Formula, Space group, Functional, Static dielectric constant ε0
Ca2Ru3O8, C2/m, r²SCAN and HSE06, 14.4